Computed values

- Si39Ge26Te35 glass: r2SCAN+rVV10 (remark: a learned potential made the glass; this method failed its lab check; its conductivities tend to be low) harmonic (Allen-Feldman) thermal conductivity at 600 K 0.182 W/m-K
- IrPr3O7 (space group Cmcm, No. 63): PBEsol+U (remark: has imaginary modes) ε_inf 7.30, refractive index n 2.70, n_max − n_min 0.053, normal-incidence reflectivity from ε∞ 0.211, optical polarizability 24.9 Å³ per formula unit, max. polar LO freq. 653 1/cm
- NpLaK2Te4 (space group P2/m, No. 10): r2SCAN+rVV10 Bader partial charge averaged over K sites 0.80 e, Bader partial charge averaged over La sites 1.75 e, Bader partial charge averaged over Np sites 1.69 e, Bader partial charge averaged over Te sites -1.26 e
- zinc-blende AlAs (space group F-43m), C on As's site next to a vacancy of As: hybrid DFT (HSE06) total spin moment for q = +2 0 μB, total spin moment for q = 0 0 μB, total spin moment for q = -2 0 μB
- KSn2P3O12 (space group R-3, No. 148): r2SCAN + spin-orbit coupling valence-band spin splitting Δv 0.00 meV, valence-band spin-splitting coefficient α 0.00 eV Å, conduction-band spin splitting 0.00 meV, spin-splitting parameter α of the conduction band 0.00 eV Å
- chalcopyrite AlCuSe2, temperature: 300, mass of: Al, mass: 119.0: Boltzmann equation in r2SCAN+rVV10, with Al's mass set to 119 coherence fraction κC/(κP + κC) at 300 K from r2SCAN BTE calculations with one element's mass modified 1.56 %, Γ_4ph/Γ_total of heat-carrying phonons at 300 K (r2SCAN, BTE, mass of one element changed) 18.1 %, Λ50 at 300 K (phonon BTE, r2SCAN, mass of one element changed) 319.9 nm, a-axis lattice thermal conductivity κ_lat at 300 K with mass substitution on one element (r2SCAN, phonon BTE) 8.71 W/m-K, κL along b at 300 K (r2SCAN, phonon BTE, modified mass for one element) 8.71 W/m-K, κph ∥ c (300 K, phonon BTE, DFT-r2SCAN, modified mass for one element) 9.99 W/m-K
- SnNi2Ho6 (space group Immm, No. 71): DFT (r2SCAN) real permittivity ε′ at 633 nm -2.2, imaginary part of the relative permittivity at 633 nm 18
- GaAgSe2 (space group Pmn21, No. 31): r2SCAN+rVV10 real permittivity ε′ at 633 nm 10, imaginary part of the relative permittivity at 633 nm 4.4
- Cr6C (space group C2/m, No. 12): DFT (r2SCAN) enthalpy of formation 0.0 eV atom⁻¹
- Sn5Zn2Hf4 (space group P2/m, No. 10): r2SCAN-L electronic DOS in a window of about ±0.4 eV centered on the Fermi energy 0.555 states/eV per atom
- Sn3Zr5 (space group P63/mcm, No. 193), neutral V_Zr center, 4d site at (1/3, 2/3, 0), Zr-rich limit: DFT (r2SCAN) E_f 2.2 eV
- berndtite (SnS2) (space group P-3m1, No. 164): optB86b-vdW enthalpy of formation -0.4 eV atom⁻¹; vs experimental value: formation enthalpy = -0.53049 eV/atom (298 K)
- Al2GaN3 (space group Cc, No. 9), V_N center, Wyckoff position 4a (0.37, 0.41, 0.12): hybrid DFT (HSE06) (3+/2+) CTL above the VBM 0.53 eV, (3+/2+) CTL below the CBM 4.03 eV, (2+/+) CTL above the VBM 0.70 eV, (2+/+) CTL below the CBM 3.86 eV, (+/0) CTL above the VBM 3.64 eV, (+/0) CTL below the CBM 0.93 eV
- Lu5Ge3 (space group P63/mcm, No. 193): DFT (r2SCAN) Bader partial charge averaged over Lu sites 1.30 e, Bader partial charge averaged over Ge sites -2.16 e
- SbBrO2F6 (space group P2/c, No. 13): r2SCAN+rVV10 phonon free energy at 50 K 57 meV atom⁻¹, phonon free energy at 100 K 53 meV atom⁻¹, phonon free energy at 200 K 38 meV atom⁻¹, phonon free energy at 298 K 13 meV atom⁻¹, phonon free energy at 600 K -99 meV atom⁻¹, phonon free energy at 1000 K -303 meV atom⁻¹
- Pb2LiIO6 (space group C2/m, No. 12): DFT (r2SCAN) hole mass along the b-axis 1.4 m0, hole eff. mass (12° from bc-plane normal) 1.5 m0, effective hole mass along a direction tilted 12° from the c axis 2.8 m0
- CrSi2 (space group I4/mmm, No. 139): DFT (r2SCAN) bulk resistivity times mean free path along the axis where the product is largest 138 ×10⁻¹⁶ Ω m²
- AuMg4Ge (space group P4/mmm, No. 123): DFT (r2SCAN) Vzz(Mg) -0.10 ×10²¹ V/m², electric field gradient asymmetry η at the magnesium nucleus 0.66, size of the Mg NMR quadrupolar coupling CQ 0.497 MHz, highest zero-field quadrupole resonance frequency of the Mg nuclei 0.139 MHz, Vzz(Ge) 2.51 ×10²¹ V/m², electric field gradient asymmetry η at the germanium nucleus 0.00
- β-Al1.5In0.25Ga0.25O3/β-AlGaO3 grown on β-Ga2O3(010): a dielectric-dependent hybrid + spin-orbit coupling conduction band offset ΔEc (positive if lower in β-Al1.5In0.25Ga0.25O3) 0.137 eV, calculated Eg(β-Al1.5In0.25Ga0.25O3) 6.176 eV, calculated Eg(β-AlGaO3) 6.116 eV
- Na2PdSe2 (space group Cmc21): DFT (r2SCAN) electron effective mass along a 0.25 m0, electron effective mass along c 1.2 m0, electron effective mass along the b axis 5.3 m0
- LaRhPt2 (space group R-3m): DFT (r2SCAN) absorptive part of the interband relative permittivity at 3 eV 15, absorptive part of the interband relative permittivity at 5 eV 7.5
- SnPb2STeSe (space group Imm2, No. 44): DFT (LDA) enthalpy of formation -0.4 eV atom⁻¹
- rhombohedral IrF3(10-11) with an orthorhombic AlGaN2(010) [wurtzite (10-10)] overlayer: r2SCAN+rVV10 with HSE06 band edges valence band offset ΔEv (positive if lower in IrF3) -0.25 eV, conduction band offset ΔEc (positive if lower in IrF3) 0.91 eV
- SiO2(amorphous)/HfO2(largely crystalline) with a layer of 75% Lu–25% Sc mixed oxide: DFT (r2SCAN) (remark: a learned potential made the glass) Vth shift -0.256 V, additional thickness 2.393 angstrom, relative energy per cation (crystalline oxide = 0) 0.218 eV
- ULa3K3S8 (space group R-3m, No. 166): r2SCAN+rVV10 net magnetic moment μ 0.1 μB/atom
- Ag3In2P3O12 (space group C2/c, No. 15), neutral V_O center, 8f site at (0.14, 0.07, 0.33), O-rich conditions: DFT (r2SCAN) formation energy without structural relaxation 4.32 eV, total moment difference (final − initial) 0.0 μB
- CrMgBO4 (space group Pnma, No. 62), for T = 300 K: r2SCAN+U frequency ω at which the normalized cumulative κL of 100 nm grains reaches 50% 152 1/cm, frequency ω at which the normalized cumulative κL of 100 nm grains reaches 90% 279 1/cm
- SnFrS3 (space group P-1, No. 2): r2SCAN+rVV10 convex hull distance ΔE_hull 0.0 meV atom⁻¹, mass per unit volume 4.67 g/cm3, E_form (SOC) -0.846 eV atom⁻¹
- AlCdSbTe (space group R3m, No. 160), free holes: r2SCAN + spin-orbit coupling maximum power factor per unit relaxation time (PF/τ) at 300 K 4.9 ×10¹⁰ W/(m K² s), maximum power factor per unit relaxation time (PF/τ) at 600 K 16 ×10¹⁰ W/(m K² s), maximum power factor per unit relaxation time (PF/τ) at 900 K 30 ×10¹⁰ W/(m K² s)
- RhFeZrSi2 (space group I-4m2, No. 119): DFT (r2SCAN) enthalpy of formation -0.8 eV atom⁻¹
- Mo2AcCaO8 (space group I-4, No. 82): r2SCAN+U net magnetic moment μ 0.1 μB/atom
- SbO2 (space group C2/c, No. 15), constrained to the BiO2 lattice: DFT (PBEsol) (remark: without LO-TO splitting) highest optical phonon frequency at Γ 667 1/cm